{"compound": "vacancy-ordered double perovskite cesium hexachlorostannate(IV)", "method": "r2SCAN + SOC", "split-off energy Δso [eV]": 0.068, "spin splitting of the valence band [meV]": 0.00, "spin-splitting parameter α of the valence band [eV Å]": 0.00, "conduction-electron spin splitting [meV]": 0.00, "k-linear conduction-band spin-splitting coefficient [eV Å]": 0.00}
{"compound": "MgHg4S4Se", "space_group": "R3m, no. 160", "system": "(0001) biaxial strain, ε = +1.6%", "method": "CHGNet 0.3.0 (machine-learned potential)", "lowest optical-branch frequency at the BZ center (negative for an imaginary mode) [1/cm]": 15.22}
{"compound": "MgTiIrAl", "space_group": "F-43m, no. 216", "method": "vdW-DF-cx", "E_f [eV/atom]": -0.63}
{"compound": "AgSbSe", "space_group": "Pnma, no. 62", "method": "r2SCAN+rVV10 shifted to the HSE06 gap", "calculated energy difference ΔE (absorption onset minus band gap) [eV]": 0.16, "optical absorption edge at 10 μm⁻¹ (direct transitions only) [eV]": 1.19, "optical absorption coefficient for vertical transitions at a wavelength of 589 nm [per μm]": 21, "theoretical maximum power conversion efficiency of a 0.5 μm thick solar cell from direct absorption [%]": 17.8}